Simulation summary

Q: What does r2SCAN+rVV10 give for FrZnCmS3 (Cmcm)?
A: The n(Zn 3d) per atom summed over filled states is 10, the occupied Zn 3d band centre relative to the VBM is -6.14 eV, the occupation number n_6d per Cm atom is 2.0, the occupation number n_5f per Cm atom is 7.2, the occupied Cm 5f band center relative to the VBM is -1.92 eV and the n(S 3p) per atom summed over filled states is 4.9.

Q: What does r2SCAN+rVV10 give for SnBi (Fmmm)?
A: The n(Bi 6p) per atom summed over filled states is 3.1 and the occupied Bi 6p band center relative to the Fermi level is -2.78 eV.

Task: estimate the DFT (r2SCAN) result for monoclinic ordered GeTe₀.₂Se₀.₈ (No. 12).
Answer: n(Ge 4s) per atom summed over filled states 1.9, occupied Ge 4s band centre relative to the VBM -7.72 eV, n(Ge 4p) per atom summed over filled states 2.0, n(Te 5s) per atom summed over filled states 1.7, occupied Te 5s band centre relative to the VBM -11.95 eV and n(Te 5p) per atom summed over filled states 4.1

Q: What does r2SCAN+rVV10 give for monoclinic PuCe₂Cs₂Se₆ (No. 12)?
A: The n(Pu 5f) per atom summed over filled states is 5.1, the occupied Pu 5f band center relative to the Fermi level is -1.22 eV, the n(Se 4p) per atom summed over filled states is 4.6 and the occupied Se 4p band center relative to the Fermi level is -2.18 eV.

Task: estimate the DFT (r2SCAN) result for Y2ScGa6 (P6/mmm).
Answer: n(Y 4d) per atom summed over filled states 2.0, occupied Y 4d band center relative to the Fermi level -2.15 eV, n(Sc 3d) per atom summed over filled states 1.7, occupied Sc 3d band center relative to the Fermi level -1.40 eV, n(Ga 4s) per atom summed over filled states 0.9 and occupied Ga 4s band center relative to the Fermi level -7.36 eV

Task: estimate the r2SCAN+rVV10 result for monoclinic SnAg₂LaSe₄ (No. 10).
Answer: n(Ag 4d) per atom summed over filled states 9.8, occupied Ag 4d band center relative to the Fermi level -3.65 eV, n(La 5d) per atom summed over filled states 1.8, n(La 4f) per atom summed over filled states 0.2, occupied La 4f band center relative to the Fermi level -1.56 eV and n(Sn 5s) per atom summed over filled states 1.7

Q: What does r2SCAN+rVV10 give for triclinic PtAg₂TlBr₈ (No. 2)?
A: The n(Tl 6s) per atom summed over filled states is 1.7, the occupied Tl 6s band center relative to the Fermi level is -4.67 eV, the n(Tl 6p) per atom summed over filled states is 1.1, the n(Ag 4d) per atom summed over filled states is 9.8, the occupied Ag 4d band center relative to the Fermi level is -2.94 eV and the n(Pt 5d) per atom summed over filled states is 8.3.

Q: What does DFT (r2SCAN) give for orthorhombic Ga₃ZrLa (No. 63)?
A: The n(Ga 4s) per atom summed over filled states is 1.0, the occupied Ga 4s band center relative to the Fermi level is -6.63 eV, the n(Ga 4p) per atom summed over filled states is 2.3 and the occupied Ga 4p band center relative to the Fermi level is -2.40 eV.

Q: What does DFT (r2SCAN) give for tetragonal Ti₂La₃O₄N₃ (No. 119)?
A: The n(La 5d) per atom summed over filled states is 1.2, the occupied La 5d band centre relative to the VBM is -3.05 eV, the n(La 4f) per atom summed over filled states is 0.2, the occupied La 4f band centre relative to the VBM is -2.03 eV, the n(Ti 3d) per atom summed over filled states is 2.1 and the occupied Ti 3d band centre relative to the VBM is -3.29 eV.

Task: estimate the DFT (r2SCAN) result for tetragonal GaFeTa₄ (No. 124).
Answer: n(Ta 5d) per atom summed over filled states 4.0, occupied Ta 5d band center relative to the Fermi level -2.07 eV, n(Fe 3d) per atom summed over filled states 6.7, occupied Fe 3d band center relative to the Fermi level -2.54 eV, n(Ga 4s) per atom summed over filled states 1.0 and occupied Ga 4s band center relative to the Fermi level -7.42 eV

Task: estimate the DFT (r2SCAN) result for tetragonal Sn₂Pd₉Mn (No. 123).
Answer: n(Sn 5p) per atom summed over filled states 2.4 and occupied Sn 5p band center relative to the Fermi level -4.25 eV

Q: What does r2SCAN+rVV10 give for triclinic C₅H₅AgClN₅O₄ (No. 2)?
A: The n(N 2p) per atom summed over filled states is 3.4, the occupied N 2p band centre relative to the VBM is -5.23 eV, the n(H 1s) per atom summed over filled states is 0.5, the occupied H 1s band centre relative to the VBM is -6.86 eV, the n(Cl 3p) per atom summed over filled states is 1.4 and the occupied Cl 3p band centre relative to the VBM is -8.39 eV.

Task: estimate the DFT (r2SCAN) result for Pd12In3Sb (P4/mmm).
Answer: n(Sb 5s) per atom summed over filled states 1.6, occupied Sb 5s band center relative to the Fermi level -9.74 eV, n(Sb 5p) per atom summed over filled states 3.0 and occupied Sb 5p band center relative to the Fermi level -4.86 eV

Task: estimate the r2SCAN+U result for monoclinic Mn₄CaO₈ (No. 12).
Answer: n(Mn 3d) per atom summed over filled states 4.8, occupied Mn 3d band centre relative to the VBM -4.39 eV, n(O 2p) per atom summed over filled states 5.0 and occupied O 2p band centre relative to the VBM -3.73 eV

Task: estimate the DFT (r2SCAN) result for monoclinic BiLaSr₂O₆ (No. 12).
Answer: n(La 5d) per atom summed over filled states 1.3, occupied La 5d band centre relative to the VBM -2.03 eV, n(La 4f) per atom summed over filled states 0.3, occupied La 4f band centre relative to the VBM -1.04 eV, n(Bi 6s) per atom summed over filled states 1.0 and occupied Bi 6s band centre relative to the VBM -7.95 eV

Q: What does DFT (r2SCAN) give for Ti2Co2Ga (Immm)?
A: The n(Ga 4p) per atom summed over filled states is 2.7 and the occupied Ga 4p band center relative to the Fermi level is -3.41 eV.